| formula | space group | system | functional | remark | result |
|---|---|---|---|---|---|
| Y6WO12 | R-3, No. 148 | vacancy on the oxygen sublattice (V_O), at (0.03, 0.22, 0.4), Wyckoff 18f, defect E_form minimized over allowed chemical potentials | r2SCAN with HSE06 band edges | further charges may be stable | defect formation energy ΔH_D,q (q = +2, E_F = E_V) -4.68 eV; defect formation energy ΔH_D,q (q = +1, E_F = E_V) -1.20 eV |
| InAl2As3 | Cc, No. 9 | vacancy on the aluminum sublattice (V_Al), 4a site (0.0, 0.25, 0.5), most favorable growth conditions for the defect | r2SCAN+rVV10 with HSE06 band edges | further charges may be stable | defect formation energy ΔH_D,q (q = +1, E_F = E_V) 1.79 eV; defect formation energy ΔH_D,q (q = 0, E_F = E_V) 2.99 eV; defect formation energy ΔH_D,q (q = -1, E_F = E_V) 4.02 eV; defect formation energy ΔH_D,q (q = -2, E_F = E_V) 4.80 eV; defect formation energy ΔH_D,q (q = -3, E_F = E_V) 5.79 eV |
| TaOI2 | C2/m | N on O's site, in equilibrium with the phases into which the crystal would decompose | r2SCAN+rVV10 with HSE06 band edges | - | defect formation energy ΔH_D,q (q = 0, E_F = E_V) 2.65 eV; defect formation energy ΔH_D,q (q = -1, E_F = E_V) 3.24 eV |
| tetragonal stannous oxide | - | sulfur incorporated on the oxygen sublattice (S_O), at the allowed chemical potentials that minimize its formation energy | r2SCAN+rVV10 with HSE06 band edges | - | defect formation energy ΔH_D,q (q = 0, E_F = E_V) 1.59 eV |
| Pr4Ga2O9 | P21/c, No. 14 | magnesium incorporated on the gallium sublattice (Mg_Ga), site 4e, (x, y, z) = (0.15, 0.19, 0.62), μ limit with the lowest defect E_form | r2SCAN with HSE06 band edges | further charges may be stable | defect formation energy ΔH_D,q (q = 0, E_F = E_V) 1.77 eV; defect formation energy ΔH_D,q (q = -1, E_F = E_V) 3.00 eV |
| BaAs2 | Pc, No. 7 | vacancy on the arsenic sublattice (V_As), 2a site (0.11, 0.49, 0.24), most favorable growth conditions for the defect | r2SCAN+rVV10 with HSE06 band edges | - | defect formation energy ΔH_D,q (q = +1, E_F = E_V) 0.08 eV; defect formation energy ΔH_D,q (q = 0, E_F = E_V) 0.73 eV; defect formation energy ΔH_D,q (q = -1, E_F = E_V) 1.10 eV |
| CaGe4O9 | C2, No. 5 | interstitial hydrogen (H_i), at the allowed chemical potentials that minimize its formation energy | r2SCAN with HSE06 band edges | - | defect formation energy ΔH_D,q (q = +1, E_F = E_V) -2.60 eV; defect formation energy ΔH_D,q (q = -1, E_F = E_V) 5.80 eV |
| beta-potassium bismuth sulfide | - | potassium antisite on the bismuth site (K_Bi), at the allowed chemical potentials that minimize its formation energy | r2SCAN+rVV10 with HSE06 band edges | further charges may be stable | defect formation energy ΔH_D,q (q = -1, E_F = E_V) 2.54 eV; defect formation energy ΔH_D,q (q = -2, E_F = E_V) 2.77 eV |
| HfO2 | Pca21 | Hf vacancy, in the growth that favours it most | r2SCAN with HSE06 band edges | - | defect formation energy ΔH_D,q (q = +3, E_F = E_V) 4.62 eV; defect formation energy ΔH_D,q (q = +1, E_F = E_V) 5.92 eV; defect formation energy ΔH_D,q (q = 0, E_F = E_V) 7.13 eV; defect formation energy ΔH_D,q (q = -1, E_F = E_V) 8.47 eV; defect formation energy ΔH_D,q (q = -2, E_F = E_V) 10.13 eV; defect formation energy ΔH_D,q (q = -3, E_F = E_V) 11.78 eV |
| BiAsO4 | P21/c | O vacancy, site 4e at 0.36 0.6 0.03, in the growth that favours it most | r2SCAN with HSE06 band edges | - | defect formation energy ΔH_D,q (q = +2, E_F = E_V) -3.70 eV; defect formation energy ΔH_D,q (q = +1, E_F = E_V) -1.38 eV; defect formation energy ΔH_D,q (q = 0, E_F = E_V) 0.72 eV; defect formation energy ΔH_D,q (q = -1, E_F = E_V) 4.81 eV; defect formation energy ΔH_D,q (q = -2, E_F = E_V) 7.41 eV |
| stannite Cu2CdGeTe4 | - | cadmium antisite on the copper site (Cd_Cu), at the allowed chemical potentials that minimize its formation energy | r2SCAN+rVV10 with HSE06 band edges | - | defect formation energy ΔH_D,q (q = +1, E_F = E_V) 0.11 eV; defect formation energy ΔH_D,q (q = 0, E_F = E_V) 0.78 eV |
| Ca3Cu2Zn2As4 | P-3m1 | Mg on Cu's site, in the growth that favours it most | r2SCAN with HSE06 band edges | - | defect formation energy ΔH_D,q (q = +1, E_F = E_V) 1.44 eV; defect formation energy ΔH_D,q (q = 0, E_F = E_V) 2.10 eV |
| Ba2GaGeN | P21/m, No. 11 | vacancy on the gallium sublattice (V_Ga), at the allowed chemical potentials that minimize its formation energy | r2SCAN+rVV10 with HSE06 band edges | further charges may be stable | defect formation energy ΔH_D,q (q = +3, E_F = E_V) 0.85 eV; defect formation energy ΔH_D,q (q = +2, E_F = E_V) 0.95 eV; defect formation energy ΔH_D,q (q = +1, E_F = E_V) 1.25 eV; defect formation energy ΔH_D,q (q = -1, E_F = E_V) 2.32 eV |
| monoclinic arsenic selenide | P21/c, No. 14 | fluorine incorporated on the selenium sublattice (F_Se), site 4e, (x, y, z) = (0.13, 0.62, 0.6), μ limit with the lowest defect E_form | r2SCAN+rVV10 with HSE06 band edges | - | defect formation energy ΔH_D,q (q = +1, E_F = E_V) 0.22 eV; defect formation energy ΔH_D,q (q = 0, E_F = E_V) 1.18 eV; defect formation energy ΔH_D,q (q = -1, E_F = E_V) 2.40 eV |
| chalcopyrite silver gallium telluride | - | fluorine incorporated on the tellurium sublattice (F_Te), at the allowed chemical potentials that minimize its formation energy | r2SCAN+rVV10 with HSE06 band edges | - | defect formation energy ΔH_D,q (q = +1, E_F = E_V) 1.44 eV; defect formation energy ΔH_D,q (q = 0, E_F = E_V) 2.28 eV; defect formation energy ΔH_D,q (q = -1, E_F = E_V) 2.63 eV |
| MgAl2TiO6 | R3 | Ti vacancy, in the growth that favours it most | r2SCAN with HSE06 band edges | - | defect formation energy ΔH_D,q (q = 0, E_F = E_V) 7.44 eV; defect formation energy ΔH_D,q (q = -3, E_F = E_V) 13.31 eV; defect formation energy ΔH_D,q (q = -4, E_F = E_V) 16.70 eV |
| aluminum nitride (AlN) | Fm-3m, No. 225 | vacancy on the nitrogen sublattice (V_N), at the allowed chemical potentials that minimize its formation energy | r2SCAN with HSE06 band edges | - | defect formation energy ΔH_D,q (q = +3, E_F = E_V) -3.05 eV; defect formation energy ΔH_D,q (q = +2, E_F = E_V) -2.31 eV; defect formation energy ΔH_D,q (q = +1, E_F = E_V) -0.99 eV; defect formation energy ΔH_D,q (q = 0, E_F = E_V) 3.82 eV; defect formation energy ΔH_D,q (q = -1, E_F = E_V) 8.99 eV; defect formation energy ΔH_D,q (q = -2, E_F = E_V) 14.10 eV |
| Si2ON2 | Cmc21 | B on Si's site, in the growth that favours it most | r2SCAN with HSE06 band edges | further charges may be stable | defect formation energy ΔH_D,q (q = 0, E_F = E_V) 3.15 eV; defect formation energy ΔH_D,q (q = -1, E_F = E_V) 4.84 eV |
| chalcopyrite beryllium silicon nitride | - | aluminum incorporated on the silicon sublattice (Al_Si), at the allowed chemical potentials that minimize its formation energy | r2SCAN with HSE06 band edges | further charges may be stable | defect formation energy ΔH_D,q (q = +1, E_F = E_V) 2.75 eV; defect formation energy ΔH_D,q (q = 0, E_F = E_V) 2.73 eV; defect formation energy ΔH_D,q (q = -1, E_F = E_V) 3.67 eV |
| MgHgO2 | R-3m | Mg vacancy, in equilibrium with the phases into which the crystal would decompose | r2SCAN with HSE06 band edges | further charges may be stable | defect formation energy ΔH_D,q (q = -1, E_F = E_V) 6.11 eV; defect formation energy ΔH_D,q (q = -2, E_F = E_V) 7.74 eV |
| zinc-blende gallium(III) nitride | F-43m, No. 216 | vacancy on the gallium sublattice (V_Ga), at the allowed chemical potentials that minimize its formation energy | r2SCAN with HSE06 band edges | - | defect formation energy ΔH_D,q (q = +3, E_F = E_V) 5.57 eV; defect formation energy ΔH_D,q (q = +2, E_F = E_V) 6.38 eV; defect formation energy ΔH_D,q (q = 0, E_F = E_V) 6.99 eV; defect formation energy ΔH_D,q (q = -1, E_F = E_V) 8.46 eV; defect formation energy ΔH_D,q (q = -2, E_F = E_V) 10.58 eV; defect formation energy ΔH_D,q (q = -3, E_F = E_V) 13.35 eV |
| InSbS3 | Pnma | Sn on In's site, in the growth that favours it most | r2SCAN+rVV10 with HSE06 band edges | further charges may be stable | defect formation energy ΔH_D,q (q = +1, E_F = E_V) -1.35 eV; defect formation energy ΔH_D,q (q = -1, E_F = E_V) 2.32 eV |
| BaSb2F12 | P-1 | interstitial F, in the growth that favours it most | r2SCAN+rVV10 with HSE06 band edges | - | defect formation energy ΔH_D,q (q = +1, E_F = E_V) 0.55 eV; defect formation energy ΔH_D,q (q = 0, E_F = E_V) 2.46 eV; defect formation energy ΔH_D,q (q = -1, E_F = E_V) 5.46 eV |
| Mg3HgS4 | P-43m | interstitial H, in the growth that favours it most | r2SCAN with HSE06 band edges | further charges may be stable | defect formation energy ΔH_D,q (q = +1, E_F = E_V) -0.45 eV; defect formation energy ΔH_D,q (q = -1, E_F = E_V) 4.41 eV |
| ScVO4 | Cmcm | Mg on Sc's site, in the growth that favours it most | r2SCAN with HSE06 band edges | - | defect formation energy ΔH_D,q (q = +1, E_F = E_V) 1.74 eV; defect formation energy ΔH_D,q (q = 0, E_F = E_V) 2.04 eV; defect formation energy ΔH_D,q (q = -1, E_F = E_V) 2.95 eV |
| scandium tantalate (ScTaO4) | Pnc2, No. 30 | interstitial hydrogen (H_i), at the allowed chemical potentials that minimize its formation energy | r2SCAN with HSE06 band edges | further charges may be stable | defect formation energy ΔH_D,q (q = +1, E_F = E_V) -2.34 eV; defect formation energy ΔH_D,q (q = -1, E_F = E_V) 6.85 eV |
| CaGa2As2 | P63/mmc, No. 194 | tin incorporated on the arsenic sublattice (Sn_As), at the allowed chemical potentials that minimize its formation energy | r2SCAN with HSE06 band edges | - | defect formation energy ΔH_D,q (q = 0, E_F = E_V) 0.56 eV; defect formation energy ΔH_D,q (q = -1, E_F = E_V) 0.57 eV |
| BaCaMgSbP | Cmc21, No. 36 | vacancy on the phosphorus sublattice (V_P), at the allowed chemical potentials that minimize its formation energy | r2SCAN+rVV10 with HSE06 band edges | - | defect formation energy ΔH_D,q (q = +3, E_F = E_V) 0.80 eV; defect formation energy ΔH_D,q (q = +2, E_F = E_V) -0.02 eV; defect formation energy ΔH_D,q (q = +1, E_F = E_V) 0.19 eV; defect formation energy ΔH_D,q (q = 0, E_F = E_V) 1.26 eV; defect formation energy ΔH_D,q (q = -1, E_F = E_V) 2.83 eV; defect formation energy ΔH_D,q (q = -2, E_F = E_V) 4.55 eV |
| orthorhombic La2TiO5 | - | nitrogen incorporated on the oxygen sublattice (N_O), 4c site (0.26, 0.25, 0.38), most favorable growth conditions for this defect | r2SCAN with HSE06 band edges | - | defect formation energy ΔH_D,q (q = +3, E_F = E_V) -3.48 eV; defect formation energy ΔH_D,q (q = +2, E_F = E_V) -1.94 eV; defect formation energy ΔH_D,q (q = 0, E_F = E_V) 1.73 eV; defect formation energy ΔH_D,q (q = -1, E_F = E_V) 3.77 eV |
| CsTaB2O6 | Pmn21, No. 31 | vacancy on the cesium sublattice (V_Cs), at the allowed chemical potentials that minimize its formation energy | r2SCAN with HSE06 band edges | further charges may be stable | defect formation energy ΔH_D,q (q = 0, E_F = E_V) 1.88 eV; defect formation energy ΔH_D,q (q = -1, E_F = E_V) 3.18 eV |
| Ac3Si2S8I | C2/c, No. 15 | sulfur antisite on the silicon site (S_Si), at the allowed chemical potentials that minimize its formation energy | r2SCAN+rVV10 with HSE06 band edges | further charges may be stable | defect formation energy ΔH_D,q (q = +2, E_F = E_V) 0.16 eV; defect formation energy ΔH_D,q (q = +1, E_F = E_V) 1.34 eV; defect formation energy ΔH_D,q (q = 0, E_F = E_V) 2.62 eV; defect formation energy ΔH_D,q (q = -1, E_F = E_V) 4.48 eV; defect formation energy ΔH_D,q (q = -2, E_F = E_V) 6.43 eV; defect formation energy ΔH_D,q (q = -3, E_F = E_V) 9.02 eV |
| Ag2Al2SeS3 | C2, No. 5 | selenium antisite on the sulfur site (Se_S), 4c site (0.25, 0.27, 0.7), most favorable growth conditions for this defect | r2SCAN with HSE06 band edges | - | defect formation energy ΔH_D,q (q = 0, E_F = E_V) 0.02 eV |